According to r²SCAN, Ir2Se3 (iridium selenide) (space group R-3c) has a mean Bader basin volume (Ir) of 17.8 Å³ and a mean Bader basin volume (Se) of 19.9 Å³.